Computed values

Task: estimate the SG4 result for V4Nb3 (R-3m).
Answer: density of states within about 0.2 eV of the Fermi level 1.685 states/eV per atom

Task: estimate the r2SCAN+rVV10 result for IrTi2 (I4/mmm, No. 139).
Answer: density of states within about 0.2 eV of the Fermi level 0.401 states/eV per atom and mean Fermi velocity 4.606 10⁵ m/s

Task: estimate the HSE06 result for PbPdI6 (R-3m, No. 166) (+0.75% biaxial strain in the (0001) plane) (remark: doubtful: the k-mesh, or the interpolation on it, may be too coarse).
Answer: density of states within about 0.2 eV of the Fermi level 0.131 states/eV per atom

Q: What does LDA give for CdSn3O4 (Amm2, No. 38) (on the lattice of Sn3ZnO4)?
A: The density of states within about 0.2 eV of the Fermi level is 0.081 states/eV per atom.

Q: What does HSE06 give for Ni5In (Cmmm)?
A: The density of states within about 0.2 eV of the Fermi level is 0.274 states/eV per atom, the spin polarisation near the Fermi level is -11.05 % and the largest spin moment on one atom is 0.847 μB.

Task: estimate the HSE06 result for In2Au4Ca (I4/mmm, No. 139).
Answer: density of states within about 0.2 eV of the Fermi level 0.250 states/eV per atom

Task: estimate the r2SCAN-L result for CdO (Pm-3m, No. 221).
Answer: density of states within about 0.2 eV of the Fermi level 0.359 states/eV per atom and mean Fermi velocity 1.394 10⁵ m/s

Task: estimate the r²SCAN result for TiNbC2 (P4/mmm).
Answer: density of states within about 0.2 eV of the Fermi level 0.306 states/eV per atom and mean Fermi velocity 6.748 10⁵ m/s

Task: estimate the r²SCAN result for AlNi2Pd2 (I4/mmm, No. 139).
Answer: density of states within about 0.2 eV of the Fermi level 0.677 states/eV per atom, spin polarisation near the Fermi level -54.02 % and largest spin moment on one atom 0.702 μB

Q: What does SCAN give for AsSb5 (Cm, No. 8)?
A: The density of states within about 0.2 eV of the Fermi level is 0.074 states/eV per atom.

Task: estimate the LDA result for CrSi2 (I4/mmm, No. 139).
Answer: density of states within about 0.2 eV of the Fermi level 0.096 states/eV per atom

Q: What does r2SCAN+SOC give for BaCaGeBi (Pmmm, No. 47)?
A: The density of states within about 0.2 eV of the Fermi level is 0.494 states/eV per atom and the mean Fermi velocity is 7.015 10⁵ m/s.

Q: What does LDA give for NbWSSe3 (P3m1)?
A: The density of states within about 0.2 eV of the Fermi level is 0.517 states/eV per atom.

Q: What does WC give for Sn4Rh(001) surface (I41/acd, No. 142) (11.6 Å film)?
A: The density of states within about 0.2 eV of the Fermi level is 0.454 states/eV per atom.

Q: What does GAM give for YBaAs (I4/mmm, No. 139)?
A: The density of states within about 0.2 eV of the Fermi level is 1.348 states/eV per atom.

Q: What does r²SCAN give for the (10-10) surface of Zr3Ir2PdAl3 (P-62m) (12.3 Å film)?
A: The density of states within about 0.2 eV of the Fermi level is 0.633 states/eV per atom.

Q: What does vdW-DF-C09 give for TlZn7Ba2 (P-4m2, No. 115)?
A: The density of states within about 0.2 eV of the Fermi level is 0.647 states/eV per atom.

Task: estimate the PBEsol result for CoRu7 (Fm-3m, No. 225).
Answer: density of states within about 0.2 eV of the Fermi level 1.052 states/eV per atom, elastic constant C11 530.0 GPa and elastic constant C12 235.2 GPa

Task: estimate the vdW-DF-cx result for GaCoSc2Ge (C2/m, No. 12) (-4.5% uniaxial strain along [100], other dimensions held).
Answer: density of states within about 0.2 eV of the Fermi level 0.650 states/eV per atom

Task: estimate the HSE06 result for Mo7Ni3 (C2/m).
Answer: density of states within about 0.2 eV of the Fermi level 0.607 states/eV per atom

Task: estimate the r²SCAN result for NiCo2Ge3 (C2/m, No. 12) (remark: doubtful: it relaxed to a cell whose proportions differ from the given one's by over 8%).
Answer: density of states within about 0.2 eV of the Fermi level 0.472 states/eV per atom, shear modulus (Hill average) 50.82 GPa, Young's modulus (Hill average) 132.3 GPa, Poisson's ratio (Hill average) 0.301, longitudinal speed of sound in a polycrystal 4.629 km/s and transverse speed of sound in a polycrystal 2.468 km/s

Q: What does PBEsol give for BaSr2GaO (P4/mmm)?
A: The density of states within about 0.2 eV of the Fermi level is 0.777 states/eV per atom, the shear modulus (Hill average) is 24.61 GPa, the Young's modulus (Hill average) is 61.43 GPa, the elastic constant C11 is 69.55 GPa, the elastic constant C12 is 38.01 GPa and the elastic constant C13 is 18.35 GPa.

Task: estimate the r2SCAN+rVV10 result for orthorhombic NiGe (Pnma) (+1.5% uniaxial strain along [010]).
Answer: density of states within about 0.2 eV of the Fermi level 0.295 states/eV per atom and uniaxial stress, positive in tension 1.635 GPa

Task: estimate the MS-B86bl result for HfTa4W5 (P4/mmm) (+1.2% shear strain between [100] and [001]).
Answer: density of states within about 0.2 eV of the Fermi level 0.885 states/eV per atom

Q: What does OFR2 give for FeP (Cmcm)?
A: The density of states within about 0.2 eV of the Fermi level is 0.645 states/eV per atom and the mean Fermi velocity is 3.423 10⁵ m/s.

Task: estimate the HSE06 result for Rh2MgSi (Fm-3m, No. 225).
Answer: density of states within about 0.2 eV of the Fermi level 0.175 states/eV per atom and mean Fermi velocity 7.190 10⁵ m/s

Q: What does optB86b-vdW give for AlCu (P6/mmm, No. 191)?
A: The density of states within about 0.2 eV of the Fermi level is 0.289 states/eV per atom.

Q: What does LDA give for Ni5Si (P-62m)?
A: The density of states within about 0.2 eV of the Fermi level is 1.240 states/eV per atom.

Task: estimate the LDA result for PtSrGe3 (I4mm, No. 107).
Answer: density of states within about 0.2 eV of the Fermi level 0.318 states/eV per atom

Task: estimate the r²SCAN result for the (11-20) surface of MoRuGe (P-6m2) (10.5 Å film).
Answer: density of states within about 0.2 eV of the Fermi level 0.686 states/eV per atom

Q: What does rVV10 give for GaFeMn2 (Fm-3m, No. 225)?
A: The density of states within about 0.2 eV of the Fermi level is 1.104 states/eV per atom, the mean Fermi velocity is 1.380 10⁵ m/s, the spin polarisation near the Fermi level is 37.21 % and the largest spin moment on one atom is 2.543 μB.

Q: What does PBEsol give for Ga5IrSc (P4/mmm, No. 123)?
A: The density of states within about 0.2 eV of the Fermi level is 0.311 states/eV per atom, the shear modulus (Hill average) is 40.95 GPa, the Young's modulus (Hill average) is 108.9 GPa, the elastic constant C11 is 182.8 GPa, the elastic constant C12 is 43.97 GPa and the elastic constant C13 is 84.43 GPa.